Simulation summary

## YAl2 in Fd-3m
rev-vdW-DF2 results
modulus of elasticity in shear (isotropic): 62.6 GPa
E_iso: 150 GPa
Poisson's ratio (polycrystalline average): 0.196
elastic modulus C11: 176 GPa
elastic modulus C12: 34.7 GPa
elastic modulus C13: 34.7 GPa
expt.: C11 171 GPa